MgHg3Te4 [P-43m] (temperature: 600, bands: hse06, carriers: holes, doping: 19) was studied in perturbation theory (r2SCAN), where its high-frequency dielectric constant used as input to AMSET equals 10.7. A random solid solution of Zn$_x$Ni$_{1-x}$O (x = 0.75) [P6$_3$mc, No. 186] was studied in r²SCAN, where its site-averaged size of the atomic-sphere spin moment on nickel equals 1.58 μB. Within HSE, C$_6$H$_6$CdN$_4$O$_4$ [P-1, No. 2] is found to have an ε$_∞$ of 2.85, an index of refraction (n) of 1.69, an optical anisotropy Δn of 0.320, a reflectance R (hν < E$_g$) of 0.066 and a clamped-ion polarisability of 20.1 Å³ per formula unit. Within rev-vdW-DF2, a 2D slab of BaSeS [Cmcm, No. 63] (1-layer-thick film) is found to have a cleavage energy of 0.41 J/m2.